Q: What does DFT-PBEsol give for rhombohedral Ca4ZnTe5 (R-3m, No. 166)?
A: The mean electron effective mass is 0.44 m_e.

Task: estimate the DFT-r2SCAN result for κ-alumina.
Answer: mean electron effective mass 0.40 m_e

Task: estimate the r²SCAN+rVV10 result for orthorhombic Sr2InAlTe5 (Cmc2_1, No. 36).
Answer: mean electron effective mass 0.79 m_e

Task: estimate the r²SCAN+rVV10 result for monoclinic AgB2AsO6 (C2/c, No. 15).
Answer: mean electron effective mass 0.69 m_e

Task: estimate the N12 result for monoclinic AgCuGa2Te2S2 (C2, No. 5) (remark: doubtful: the gap is so narrow that the bands may be inverted).
Answer: mean electron effective mass 0.07 m_e

Task: estimate the r²SCAN+rVV10 result for Cs3SrCu2Br9 (P-3m1).
Answer: mean electron effective mass 1.20 m_e

Q: What does DFT-r2SCAN give for RbZn4P3 (P4/mmm)?
A: The mean electron effective mass is 0.25 m_e.

Q: What does DFT-HSE06 give for BeHgGeSe4 (I-4)?
A: The mean electron effective mass is 0.15 m_e.

Task: estimate the r²SCAN+U+rVV10 result for rhombohedral AgVI3 (R-3, No. 148).
Answer: mean electron effective mass 1.80 m_e

Task: estimate the DFT-PBEsol result for tetragonal Ag2AlBSe4 (I-4, No. 82).
Answer: mean electron effective mass 0.13 m_e

Q: What does r²SCAN+rVV10 give for triclinic AgMn(IO3)4 (P-1, No. 2)?
A: The mean electron effective mass is 50.00 m_e.

Task: estimate the r²SCAN+rVV10 result for triclinic (C6H4O2)(C6I2F4) (P-1, No. 2).
Answer: mean electron effective mass 3.80 m_e

Task: estimate the r²SCAN+U result for MnFe(PO4)2 (Pmc21).
Answer: mean electron effective mass 2.40 m_e

Task: estimate the DFT-r2SCAN result for BiScMoO6 (P-31c).
Answer: mean electron effective mass 0.78 m_e

Task: estimate the DFT-r2SCAN result for Sr3CaNb2O9 (P21/c).
Answer: mean electron effective mass 1.30 m_e

Task: estimate the r²SCAN+U result for Mn5V4O12 (C2/c).
Answer: mean electron effective mass 7.90 m_e